First-principles data

Within DFT-r2SCAN, Sr9LaNi5O20 (strontium lanthanum nickel oxide) (space group Imm2, no. 44) is found to have an occupied O p-band center of -1.90 eV.